Calculated properties

compound & symmetry & method & result \\
\hline
BaCu2S2 & P-3m1 & DFT-r2SCAN & unit cell volume (5 atoms) 100.4 Å³; volume per atom 20.08 Å³ \\
At4La4SSe3 & Cm & DFT (LDA) & unit cell volume (24 atoms) 874.3 Å³ \\
HgS5Zn4 & I-4m2 & MACE-MPA-0 (machine-learned potential) & unit cell volume 429.1 Å³; number of formula units Z 2 \\
TiP4O12 & C2/c & DFT-r2SCAN & unit cell volume (Z = 4) 844.6 Å³ \\
AsB4N2P & P3m1 & PET-OMat-S (machine-learned potential) & unit cell volume 74.18 Å³; number of formula units Z 1 \\
Mo2ReSe8W & Pm & rVV10 & unit cell volume 254.3 Å³; number of atoms in the cell 12 \\
MoNiBe & Cmcm & DFT-r2SCAN & unit cell volume (Z = 8) 266.4 Å³ \\
ScInN2 & P4/mmm & SevenNet-l3i5+D3(BJ) (machine-learned potential) & unit cell volume 47.98 Å³; number of formula units Z 1; volume per atom 12.00 Å³ \\
Rb3Pb3BiO6 & R3 & DFT-r2SCAN & unit cell volume (hexagonal axes) 1019 Å³; number of formula units Z 3 \\
Hf2O8TiV & Pmmn & DFT-PBEsol & unit cell volume 268.4 Å³; number of formula units Z 2; volume per atom 11.18 Å³ \\
BiO10P2Ta & Pm & MACE-MPA-0 (machine-learned potential) & unit cell volume (Z = 1) 191.1 Å³ \\
CaInN2Tl & Cm & PET-OMat-S (machine-learned potential) & unit cell volume 172.0 Å³; number of atoms in the cell 10; volume per atom 17.20 Å³ \\
Ge8PbSi3 & P1 & PET-OMat-S (machine-learned potential) & unit cell volume 289.9 Å³; number of atoms in the cell 12; volume per atom 24.16 Å³ \\
CSn & R3m & SevenNet-l3i5 (machine-learned potential) & unit cell volume (hexagonal axes) 491.7 Å³; number of atoms in the cell 30 \\
Cd7Se5Te2 & R-3m & DFT-PBEsol & unit cell volume (hexagonal axes, Z = 3) 990.8 Å³; volume per atom 23.59 Å³ \\
A15 AlMo3 & - & DFT-r2SCAN & unit cell volume 121.5 Å³; number of atoms in the cell 8 \\
CuAu-ordered GaP0.5As0.5 & P-4m2 & DFT-r2SCAN & unit cell volume 86.00 Å³; number of atoms in the cell 4 \\
AlIn3N4 & Pm & DFT-PBEsol & unit cell volume 112.8 Å³; number of formula units Z 1 \\
F6KNpRb & P-31c & DFT-r2SCAN & unit cell volume 395.5 Å³; number of atoms in the cell 18 \\
SrNiSn3 & I4mm & DFT-PBEsol & unit cell volume 239.6 Å³; number of atoms in the cell 10; volume per atom 23.96 Å³ \\
Br6In2RbY & R3 & SevenNet-l3i5 (machine-learned potential) & unit cell volume (hexagonal axes) 1278 Å³; number of atoms in the cell 30 \\
P5Ta2 & Pnma & DFT-r2SCAN & unit cell volume 445.5 Å³; number of atoms in the cell 28 \\
GeO6SnZn2 & R3 & rigid-ion Morse (force field) & unit cell volume (hexagonal axes) 313.5 Å³; number of formula units Z 3; volume per atom 10.45 Å³ \\
Ga2GeS6Sn & Fdd2 & MS2 & unit cell volume 3888 Å³; number of formula units Z 16 \\